DFT results

CaCrC₂O₆ (space group P1̄, triclinic) by r2SCAN+U => dNN(C–O) 1.27 Å, dNN(Cr–O) 2.05 Å, dNN(Ca–O) 2.35 Å
Mg2Ru2As (space group P4/mbm) by r²SCAN => dNN(Ru–As) 2.37 Å, dNN(Mg–Ru) 2.73 Å
Bi₂SrLi₂Na₂ (space group R3̄m, rhombohedral) by r2SCAN+rVV10 => dNN(Li–Bi) 2.86 Å, dNN(Na–Li) 3.25 Å, dNN(Sr–Bi) 3.55 Å
Bi2NiGaO6 (space group R3) by r²SCAN => dNN(Ga–O) 1.93 Å, dNN(Ni–O) 2.01 Å, dNN(Bi–O) 2.27 Å